Simulation summary

Crystal & Symmetry & Method & Result \\
\hline
SrTe3 & P-42_1m & HSE06 & volume of the unit cell 265.2 Å³; number of atoms in the cell 8 \\
BaAu4Sb & F-43m & PET-OMat-S (machine-learned potential) & volume of the unit cell 559.0 Å³; number of atoms in the cell 24 \\
RbSrSbCl6 & P312 & AM05 & volume of the unit cell 331.6 Å³; number of atoms in the cell 9; volume per atom 36.85 Å³ \\
HfVB2 & P4/mmm & SevenNet-0 (machine-learned potential) & volume of the unit cell (4 atoms) 49.18 Å³ \\